r2SCAN predicts that strontium lutetium oxide (Cmcm, no. 63) has an rms displacement u_rms of Sr along [100] at T = 298 K of 0.068 Å, a r.m.s. amplitude of vibration of strontium parallel to the b axis at 298 K of 0.078 Å, an rms displacement of Sr along c at 298 K of 0.088 Å, an rms displacement u_rms of Lu along [100] at T = 298 K of 0.064 Å, a r.m.s. amplitude of vibration of lutetium parallel to the b axis at 298 K of 0.065 Å and an rms displacement of Lu along c at 298 K of 0.065 Å.

r2SCAN+U gives MgMn₂(PO₄)₂ (P-1, no. 2) an rms displacement u_rms of Mg along [100] at T = 298 K of 0.081 Å, a r.m.s. amplitude of vibration of magnesium parallel to the b axis at 298 K of 0.091 Å, an rms displacement of Mg along c at 298 K of 0.112 Å, an rms displacement u_rms of Mn along [100] at T = 298 K of 0.099 Å, a r.m.s. amplitude of vibration of manganese parallel to the b axis at 298 K of 0.089 Å and an rms displacement of Mn along c at 298 K of 0.079 Å.

r2SCAN+rVV10 predicts that Li(O2)4 (P2/m) has an rms displacement u_rms of Li along [100] at T = 298 K of 0.153 Å, a r.m.s. amplitude of vibration of lithium parallel to the b axis at 298 K of 0.184 Å, an rms displacement of Li along c at 298 K of 0.182 Å, an rms displacement u_rms of O along [100] at T = 298 K of 0.152 Å, a r.m.s. amplitude of vibration of oxygen parallel to the b axis at 298 K of 0.186 Å and an rms displacement of O along c at 298 K of 0.174 Å.

r2SCAN+rVV10 gives PbBi₄Te₇ (P-3m1, no. 164) an rms displacement of Pb along c at 298 K of 0.128 Å, a u_rms of Pb perpendicular to c at 298 K of 0.115 Å, an rms displacement of Bi along c at 298 K of 0.130 Å, a u_rms of Bi perpendicular to c at 298 K of 0.112 Å, an rms displacement of Te along c at 298 K of 0.113 Å and a u_rms of Te perpendicular to c at 298 K of 0.103 Å.

r2SCAN gives lanthanum(III) hypophosphite (P-1, no. 2) an rms displacement u_rms of P along [100] at T = 298 K of 0.121 Å, a r.m.s. amplitude of vibration of phosphorus parallel to the b axis at 298 K of 0.125 Å, an rms displacement of P along c at 298 K of 0.125 Å, an rms displacement u_rms of O along [100] at T = 298 K of 0.137 Å, a r.m.s. amplitude of vibration of oxygen parallel to the b axis at 298 K of 0.137 Å and an rms displacement of O along c at 298 K of 0.142 Å.

r2SCAN gives Ti5Si3 (I4/mcm) an rms displacement of Ti along c at 298 K of 0.067 Å, a u_rms of Ti perpendicular to c at 298 K of 0.066 Å, an rms displacement of Si along c at 298 K of 0.074 Å and a u_rms of Si perpendicular to c at 298 K of 0.064 Å.

r2SCAN predicts that La₃SbO₇ (Cmcm, no. 63) has an rms displacement u_rms of O along [100] at T = 298 K of 0.101 Å, a r.m.s. amplitude of vibration of oxygen parallel to the b axis at 298 K of 0.112 Å and an rms displacement of O along c at 298 K of 0.081 Å.

r2SCAN+U predicts that orthorhombic perovskite CaCrO₃ has an rms displacement u_rms of Ca along [100] at T = 298 K of 0.080 Å, a r.m.s. amplitude of vibration of calcium parallel to the b axis at 298 K of 0.079 Å, an rms displacement of Ca along c at 298 K of 0.077 Å, an rms displacement u_rms of Cr along [100] at T = 298 K of 0.054 Å, a r.m.s. amplitude of vibration of chromium parallel to the b axis at 298 K of 0.063 Å and an rms displacement of Cr along c at 298 K of 0.054 Å.

r2SCAN+rVV10 predicts that Ba₃SnP₃ (P2₁/c, no. 14) has an rms displacement u_rms of P along [100] at T = 298 K of 0.124 Å, a r.m.s. amplitude of vibration of phosphorus parallel to the b axis at 298 K of 0.116 Å and an rms displacement of P along c at 298 K of 0.105 Å.

r2SCAN+U gives ferrous orthotitanate (C2/c, no. 15) an rms displacement u_rms of O along [100] at T = 298 K of 0.080 Å, a r.m.s. amplitude of vibration of oxygen parallel to the b axis at 298 K of 0.078 Å and an rms displacement of O along c at 298 K of 0.080 Å.

r2SCAN predicts that ordered Mg₀.₁₂₅Zn₀.₈₇₅O (Cm, no. 8) has an rms displacement u_rms of O along [100] at T = 298 K of 0.085 Å, a r.m.s. amplitude of vibration of oxygen parallel to the b axis at 298 K of 0.084 Å and an rms displacement of O along c at 298 K of 0.084 Å.

r2SCAN gives Sr₅Ge₂N₆ (C2/c, no. 15) an rms displacement u_rms of N along [100] at T = 298 K of 0.107 Å, a r.m.s. amplitude of vibration of nitrogen parallel to the b axis at 298 K of 0.103 Å and an rms displacement of N along c at 298 K of 0.089 Å.